At the SevenNet-l3i5 (machine-learned potential) level, Pt3Al in Pm-3m shows a volume of the unit cell (4 atoms) of 60.40 Å³.
According to PET-OMat-S (machine-learned potential), CoAuIn4 in P4/mmm, no. 123 has a volume of the unit cell of 133.0 Å³ and a number of formula units Z of 1.
According to HSE12s, Mg4ZnCd3In4 in P-43m has a volume of the unit cell (12 atoms) of 298.0 Å³.
At the optB88-vdW level, SrRuTeO6 in P312, no. 149 shows a volume of the unit cell (9 atoms) of 129.4 Å³.